According to r2SCAN, the 193Ir Mössbauer spectrum of KNaIrF6 (space group P312) has an isomer shift (IS) at the Ir site relative to Ir metal of -1.65 mm/s.
According to r2SCAN, the 193Ir Mössbauer spectrum of NaSr2IrO6 (space group P21/c, no. 14) has an isomer shift (IS) at the Ir site relative to Ir metal of 1.77 mm/s.
At the r2SCAN level, the 193Ir Mössbauer spectrum of Mg2IrIn (space group P63/mmc, no. 194) shows an isomer shift (IS) at the Ir site relative to Ir metal of 0.29 mm/s.
At the r2SCAN level, the 193Ir Mössbauer spectrum of CaY3Ir (space group P21/m, no. 11) shows an isomer shift (IS) at the Ir site relative to Ir metal of 2.67 mm/s.
According to r2SCAN, the 193Ir Mössbauer spectrum of LaIrAl (space group Pnma, no. 62) has an isomer shift (IS) at the Ir site relative to Ir metal of 1.05 mm/s.
At the r2SCAN level, the 193Ir Mössbauer spectrum of MgIrSn (space group P4/nmm) shows an isomer shift (IS) at the Ir site relative to Ir metal of -0.71 mm/s.
According to r2SCAN, the 193Ir Mössbauer spectrum of Ca8Ir2Au (space group Cm, no. 8) has an isomer shift (IS) at the Ir site relative to Ir metal of 2.26 mm/s.
At the r2SCAN level, the 193Ir Mössbauer spectrum of SrRuIrAs2 (space group I-4m2) shows an isomer shift (IS) at the Ir site relative to Ir metal of -0.73 mm/s.